DFT results

Co1 Ge1 Lu1 (Pnma, No. 62) by DFT-r2SCAN (remark: metallic, and in good metals electrons carry most of the heat) -> B/G 1.44, longitudinal sound velocity vL 4.51 km/s, transverse acoustic velocity 2.70 km/s, average sound velocity 2.99 km/s, θD 349 K, κ_min 0.85 W/(m·K)
Sr5Pb3 (I4/mcm) by DFT-r2SCAN (remark: metallic, and in good metals electrons carry most of the heat) -> B/G 1.43, longitudinal sound velocity vL 3.02 km/s, transverse acoustic velocity 1.82 km/s, average sound velocity 2.01 km/s, θD 176 K, κ_min 0.32 W/(m·K)
CsTmP4O12·6H2O (C2/c, No. 15) by DFT-r2SCAN -> B/G 1.85, longitudinal sound velocity vL 4.19 km/s, transverse acoustic velocity 2.35 km/s, average sound velocity 2.61 km/s, θD 350 K, κ_min 1.0 W/(m·K)
P1 Sn5 Y8 (I-4, No. 82) by DFT-r2SCAN (remark: metallic, and in good metals electrons carry most of the heat) -> B/G 1.91, longitudinal sound velocity vL 4.37 km/s, transverse acoustic velocity 2.43 km/s, average sound velocity 2.70 km/s, θD 266 K, κ_min 0.56 W/(m·K)
BiSnTaO6 (P-31c) by DFT-r2SCAN -> B/G 2.25, longitudinal sound velocity vL 5.34 km/s, transverse acoustic velocity 2.82 km/s, average sound velocity 3.15 km/s, θD 392 K, κ_min 1.1 W/(m·K)
As4 Cr1 Rh3 (Pm, No. 6) by DFT-r2SCAN (remark: metallic, and in good metals electrons carry most of the heat) -> B/G 2.17, longitudinal sound velocity vL 5.12 km/s, transverse acoustic velocity 2.73 km/s, average sound velocity 3.05 km/s, θD 364 K, κ_min 0.94 W/(m·K)
Ag1 Pt8 (P-31m, No. 162) by DFT-r2SCAN (remark: metallic, and in good metals electrons carry most of the heat) -> B/G 3.83, longitudinal sound velocity vL 4.11 km/s, transverse acoustic velocity 1.81 km/s, average sound velocity 2.04 km/s, θD 244 K, κ_min 0.69 W/(m·K)
P1 S2 Se1 Zn1 (C2/m, No. 12) by r2SCAN+rVV10 -> B/G 1.83, longitudinal sound velocity vL 3.90 km/s, transverse acoustic velocity 2.20 km/s, average sound velocity 2.44 km/s, θD 264 K, κ_min 0.61 W/(m·K)
Ag1 Cu2 F4 (C2/c, No. 15) by DFT-r2SCAN -> B/G 5.60, longitudinal sound velocity vL 3.54 km/s, transverse acoustic velocity 1.35 km/s, average sound velocity 1.53 km/s, θD 196 K, κ_min 0.64 W/(m·K)
Mg6 Sr1 Zn4 (P-6m2, No. 187) by DFT-r2SCAN (remark: metallic, and in good metals electrons carry most of the heat) -> B/G 1.57, longitudinal sound velocity vL 4.86 km/s, transverse acoustic velocity 2.85 km/s, average sound velocity 3.16 km/s, θD 340 K, κ_min 0.77 W/(m·K)
Cr2 Mn3 Te8 (P-3m1, No. 164) by r2SCAN+rVV10 (remark: metallic, and in good metals electrons carry most of the heat) -> B/G 1.83, longitudinal sound velocity vL 3.33 km/s, transverse acoustic velocity 1.87 km/s, average sound velocity 2.08 km/s, θD 209 K, κ_min 0.45 W/(m·K)
Cs3Ca2H7 (I4/mmm) by DFT-r2SCAN -> B/G 1.49, longitudinal sound velocity vL 3.42 km/s, transverse acoustic velocity 2.04 km/s, average sound velocity 2.25 km/s, θD 240 K, κ_min 0.53 W/(m·K)
Zr2RuRh (P4/mmm) by DFT-r2SCAN (remark: metallic, and in good metals electrons carry most of the heat) -> B/G 3.39, longitudinal sound velocity vL 5.27 km/s, transverse acoustic velocity 2.43 km/s, average sound velocity 2.73 km/s, θD 314 K, κ_min 0.84 W/(m·K)
C10H26O6P2Sn (P-1, No. 2) by r2SCAN+rVV10 -> B/G 1.83, longitudinal sound velocity vL 3.32 km/s, transverse acoustic velocity 1.87 km/s, average sound velocity 2.08 km/s, θD 297 K, κ_min 0.91 W/(m·K)
Al1 Au1 Cu2 (I4/mmm, No. 139) by DFT-r2SCAN (remark: metallic, and in good metals electrons carry most of the heat) -> B/G 3.84, longitudinal sound velocity vL 4.39 km/s, transverse acoustic velocity 1.93 km/s, average sound velocity 2.18 km/s, θD 272 K, κ_min 0.81 W/(m·K)
glaserite tripotassium sodium disulfate by DFT-r2SCAN -> B/G 1.63, longitudinal sound velocity vL 5.05 km/s, transverse acoustic velocity 2.93 km/s, average sound velocity 3.25 km/s, θD 398 K, κ_min 1.0 W/(m·K)
Cu3 Ir1 Sc4 (R-3m, No. 166) by DFT-r2SCAN (remark: metallic, and in good metals electrons carry most of the heat) -> B/G 2.44, longitudinal sound velocity vL 5.00 km/s, transverse acoustic velocity 2.57 km/s, average sound velocity 2.88 km/s, θD 335 K, κ_min 0.86 W/(m·K)
Sc3HfBi4 (Cmmm) by r2SCAN+rVV10 (remark: metallic, and in good metals electrons carry most of the heat) -> B/G 1.77, longitudinal sound velocity vL 3.75 km/s, transverse acoustic velocity 2.12 km/s, average sound velocity 2.36 km/s, θD 236 K, κ_min 0.50 W/(m·K)
Y4Mg3Ag10 (Cmce) by DFT-r2SCAN (remark: metallic, and in good metals electrons carry most of the heat) -> B/G 2.73, longitudinal sound velocity vL 4.03 km/s, transverse acoustic velocity 2.00 km/s, average sound velocity 2.25 km/s, θD 244 K, κ_min 0.59 W/(m·K)
Ca1 In4 Pt2 Y1 (Amm2, No. 38) by DFT-r2SCAN (remark: metallic, and in good metals electrons carry most of the heat) -> B/G 2.36, longitudinal sound velocity vL 3.89 km/s, transverse acoustic velocity 2.03 km/s, average sound velocity 2.27 km/s, θD 240 K, κ_min 0.56 W/(m·K)
Ga4 La3 (Immm, No. 71) by DFT-r2SCAN (remark: metallic, and in good metals electrons carry most of the heat) -> B/G 1.64, longitudinal sound velocity vL 4.02 km/s, transverse acoustic velocity 2.33 km/s, average sound velocity 2.59 km/s, θD 259 K, κ_min 0.55 W/(m·K)
Cl9 Cs3 Fe2 (P63/mmc, No. 194) by r2SCAN+U+rVV10 -> B/G 1.78, longitudinal sound velocity vL 2.91 km/s, transverse acoustic velocity 1.65 km/s, average sound velocity 1.83 km/s, θD 179 K, κ_min 0.37 W/(m·K)
Al3 Sc12 Ti1 (P4/mmm, No. 123) by DFT-r2SCAN (remark: metallic, and in good metals electrons carry most of the heat) -> B/G 1.60, longitudinal sound velocity vL 6.10 km/s, transverse acoustic velocity 3.56 km/s, average sound velocity 3.95 km/s, θD 418 K, κ_min 0.93 W/(m·K)
Y2CuFeO6 (P21/c) by r2SCAN+U -> B/G 2.17, longitudinal sound velocity vL 7.19 km/s, transverse acoustic velocity 3.84 km/s, average sound velocity 4.29 km/s, θD 574 K, κ_min 1.7 W/(m·K)
Ba1 Ca1 Ga2 Si2 (P63/mmc, No. 194) by DFT-r2SCAN (remark: metallic, and in good metals electrons carry most of the heat) -> B/G 1.32, longitudinal sound velocity vL 5.17 km/s, transverse acoustic velocity 3.18 km/s, average sound velocity 3.50 km/s, θD 362 K, κ_min 0.77 W/(m·K)
Mn1 Ni2 S6 (C2/m, No. 12) by r2SCAN+rVV10 -> B/G 1.81, longitudinal sound velocity vL 4.38 km/s, transverse acoustic velocity 2.47 km/s, average sound velocity 2.75 km/s, θD 315 K, κ_min 0.77 W/(m·K)
Al8 Rh2 Ru1 (Immm, No. 71) by DFT-r2SCAN (remark: metallic, and in good metals electrons carry most of the heat) -> B/G 2.07, longitudinal sound velocity vL 6.79 km/s, transverse acoustic velocity 3.68 km/s, average sound velocity 4.11 km/s, θD 499 K, κ_min 1.3 W/(m·K)
B2 Cr1 O6 Sn1 (P-1, No. 2) by r2SCAN+U -> B/G 2.01, longitudinal sound velocity vL 7.10 km/s, transverse acoustic velocity 3.88 km/s, average sound velocity 4.33 km/s, θD 597 K, κ_min 1.8 W/(m·K)
Ir1 La1 P2 Ru1 (P4/nmm, No. 129) by DFT-r2SCAN (remark: metallic, and in good metals electrons carry most of the heat) -> B/G 1.91, longitudinal sound velocity vL 5.51 km/s, transverse acoustic velocity 3.06 km/s, average sound velocity 3.41 km/s, θD 395 K, κ_min 0.98 W/(m·K)
Sb1 Sc5 Si2 (I4/mcm, No. 140) by DFT-r2SCAN (remark: metallic, and in good metals electrons carry most of the heat) -> B/G 1.69, longitudinal sound velocity vL 6.17 km/s, transverse acoustic velocity 3.55 km/s, average sound velocity 3.94 km/s, θD 427 K, κ_min 0.98 W/(m·K)
thallium selenate (Pnma, No. 62) by DFT-r2SCAN -> B/G 3.34, longitudinal sound velocity vL 2.22 km/s, transverse acoustic velocity 1.03 km/s, average sound velocity 1.16 km/s, θD 129 K, κ_min 0.33 W/(m·K)
Cs2CrCl5·4H2O (C2/c, No. 15) by r2SCAN+U -> B/G 1.80, longitudinal sound velocity vL 3.12 km/s, transverse acoustic velocity 1.76 km/s, average sound velocity 1.96 km/s, θD 222 K, κ_min 0.54 W/(m·K)